Calculated properties

crystal & symmetry & theory & result \\
\hline
CoAuSn4 & P4/mmm & HSE06 & conventional cell volume (6 atoms) 131.8 Å³; volume per atom 21.97 Å³ \\
InAlN2 & Cm & PET-OMat-S (machine-learned potential) & conventional cell volume 314.7 Å³; number of formula units Z 6; volume per atom 13.11 Å³ \\
Sc2CuAgTe4 & Ima2 & PET-MAD-S 1.6 (machine-learned potential) & conventional cell volume 832.5 Å³; number of atoms in the cell 32 \\
Ru4TlSb9Te3 & R3 & r²SCAN & conventional cell volume (hexagonal axes, Z = 3) 1238 Å³; volume per atom 24.27 Å³ \\
Cs2Ba2V3F12 & R-3m & r2SCAN+U & conventional cell volume (hexagonal axes) 945.1 Å³; number of formula units Z 3 \\
SrAuAs & P-6m2 & SevenNet-l3i5 (machine-learned potential) & conventional cell volume (Z = 1) 77.44 Å³ \\
Ag3Co3Sn2 & R-3m & PET-OMat-S (machine-learned potential) & conventional cell volume (hexagonal axes, Z = 3) 387.1 Å³ \\
Ag4SrSb2 & R-3m & r2SCAN+SOC & conventional cell volume (hexagonal axes, 21 atoms) 494.5 Å³ \\
FePt6Zn & P4/mmm & MACE-MPA-0 (machine-learned potential) & conventional cell volume (Z = 1) 120.4 Å³; volume per atom 15.05 Å³ \\
magnesium acetylide (MgC2) & I4/mmm & LDA & conventional cell volume 69.15 Å³; number of atoms in the cell 6; volume per atom 11.52 Å³ \\
RuO(PO4) & C2/c & r²SCAN & conventional cell volume 338.0 Å³; number of atoms in the cell 28 \\
FeNiAl2 & P4/mmm & r2SCAN+rVV10 & conventional cell volume (4 atoms) 46.02 Å³ \\